cubic Nb2RuTa (#216) by DFT-r2SCAN => formation enthalpy -0.26 eV atom⁻¹
orthorhombic Ni3Pd5 (#65) by r2SCAN+SOC => spin part of the magnetisation 0.47 T
cubic lanthanum oxide (110)/bcc tungsten(110) interface by r2SCAN+rVV10 (remark: carriers leaked into the film; this method missed its lab check) => out-of-plane static dielectric constant of the film 16.9
tetragonal ordered CdSe0.5Te0.5 (#123) by MS2 => formation enthalpy -0.35 eV atom⁻¹
cubic indium antimonide (100)/tetragonal Ba2ZnN2(001) by r2SCAN+rVV10 with HSE06 band edges => valence band discontinuity ΔE_v (positive if higher in the film) 0.32 eV, conduction band discontinuity ΔE_c (positive if higher in the film) -0.78 eV
monoclinic AgGaS3Zn (#8), substitutional Sr impurity at the Ag site by DFT-HSE06 => (0/+) donor level above the valence band 1.90 eV, (0/+) donor level below the conduction band 0.03 eV
hexagonal BaIn2Sn2Sr (#194) by DFT-r2SCAN => average QTAIM atomic volume of Ba 31.0 Å3, average QTAIM atomic volume of Sr 20.6 Å3, average QTAIM atomic volume of In 31.7 Å3, average QTAIM atomic volume of Sn 41.8 Å3
rhombohedral Cr3NiSi4 (#146) by SevenNet-0 (machine-learned potential) => mean atomic volume 12.0 A^3/atom
rhombohedral Br3IrTe6 (#167), substitutional Cl impurity at the Br site, in equilibrium with the phases into which the crystal would decompose by r2SCAN+rVV10 with HSE06 band edges => energy of defect formation with the Fermi level at the gap centre 0.10 eV
triclinic CoNa3O3 (#2) by r2SCAN+U => E_above_hull 0.0 meV atom⁻¹, crystallographic density D_x 3.07 g/cm³
tetragonal F2O3SnSr2 (#129) by SevenNet-l3i5 (machine-learned potential) => second-order elastic constant C44 9.34 GPa, VRH Poisson's ratio 0.372, longitudinal acoustic velocity (polycrystalline average) 4.790 km/s, polycrystalline shear wave velocity 2.159 km/s, Debye characteristic temperature from elastic data 288.5 K
GeSe (Cmcm) by rev-vdW-DF2 => energy cost of exfoliation per unit area (ΔE_exf) 27.8 meV/Å²
2H-zinc(II) selenide, Se-on-Zn antisite by r2SCAN with HSE06 band edges => zero-phonon energy for hole capture at a centre of charge -1 1.82 eV, structural relaxation energy after a defect of charge -1 captures a hole 0.94 eV, mean phonon energy E_ph for capture of a hole by the -1 charge state 13 meV, lower limit of the Huang-Rhys parameter for hole capture at q = -1 72.1, classical hole capture barrier from the configuration coordinate diagram (initial charge -1) 0.21 eV, luminescence band maximum for radiative capture of a hole by the defect with charge -1 0.88 eV
C9H8N2O6 (P-1) by r2SCAN+rVV10 => conduction-band density-of-states effective mass 3.9 m_e, CB effective density of states at room temperature 1.9e+20 per cm³, energy difference between the first and second conduction bands 0.11 eV, hole eff. mass 7.8 m_e, valence-band density-of-states effective mass 6.5 m_e, valence band effective density of states N_v at room temperature 4.2e+20 per cm³
Cu4SiP8 (I41/a), Cu vacancy, in the growth that favours it most by r2SCAN with HSE06 band edges (remark: further charges may be stable) => energy of defect formation with the Fermi level at the gap centre 0.54 eV
Pd8Zn2Bi (C2/m) by DFT-r2SCAN => plasma energy 4.06 eV, rms Fermi velocity ⟨v_F²⟩^(1/2) 5.33 ×10⁵ m/s, figure of merit ρ_0λ 17.2 ×10⁻¹⁶ Ω m², minimum plasma energy ħω_p 3.35 eV, Drude plasma energy (maximum over directions) 4.83 eV, ρλ along the most favorable axis 12.4 ×10⁻¹⁶ Ω m²